* sigma-phase Ta2Al: B3LYP E_f -0.32 eV/atom [expt.: formation enthalpy -34.2 kJ/mol (298 K, Knudsen effusion mass spectrometry)]
* defect chalcopyrite ZnGa2S4 (I-4): r2SCAN meta-GGA E_f -0.89 eV/atom
* TaW6Mo (P4/mmm, No. 123): rev-vdW-DF2 (remark: doubtful: it includes the strain energy of another functional's geometry) E_f -0.06 eV/atom
* Ca2AgIn (P4/mmm, No. 123): r2SCAN meta-GGA E_f -0.41 eV/atom
* CoMn (Pm-3m, No. 221): SCAN+rVV10 E_f -0.14 eV/atom
* CrRh2 (C2/m): MACE-MPA-0 (machine-learned potential) E_f -0.05 eV/atom
* Ag5Ga2 (P-1): DFT (PBEsol) E_f -0.04 eV/atom
* KRuO3 (P21/c, No. 14): DFT (PBEsol) (remark: doubtful: the cell isn't fully relaxed) E_f -1.24 eV/atom
* Mg3SiN (Pm-3m, No. 221): DFT (PBEsol) E_f -0.39 eV/atom
* Ir4Cu3Al (I4/mmm): LAK (remark: doubtful: it includes the strain energy of another functional's geometry) E_f -0.08 eV/atom
* ScGaAl (P-6m2, No. 187): DFT (PBEsol) E_f -0.57 eV/atom
* antiperovskite Mg3BiN: r2SCAN+rVV10 E_f -0.67 eV/atom
* PdV2Te6 (C2/m): DFT-LDA (remark: doubtful: it includes the strain energy of another functional's geometry) E_f -0.29 eV/atom
* Be3Zn3SeTe5 (P3m1, No. 156): DFT (PBEsol) E_f -0.39 eV/atom
* Au2CuIn (P4/mmm): PET-OMAD-S (machine-learned potential) E_f -0.08 eV/atom
* TaWMo2As4 (Pmm2, No. 25): AM05 (remark: doubtful: it includes the strain energy of another functional's geometry) E_f -0.26 eV/atom
* AgSb2TeSe3 (R-3m, No. 166): r2SCAN+rVV10 E_f -0.15 eV/atom
* NaGaSb2 (P-421m, No. 113): r2SCAN+rVV10 E_f -0.27 eV/atom
* BaLa2Zn3 (P4/mmm): r2SCAN meta-GGA E_f -0.27 eV/atom
* Ag2MgSnSe4 (I-4, No. 82): r2SCAN+rVV10 E_f -0.56 eV/atom
* Ti3Ru2Ir (I4/mmm, No. 139), ordered I4/mmm structure with 67% unlike-atom pairs: r2SCAN meta-GGA E_f -0.88 eV/atom
* Pu2MgGe2 (P4/mbm, No. 127): r2SCAN meta-GGA E_f -0.59 eV/atom
* NbPd2 (I4/mmm, No. 139): HSE06 hybrid DFT E_f -0.52 eV/atom
* BaCu2In5 (Immm, No. 71): r2SCAN meta-GGA E_f -0.30 eV/atom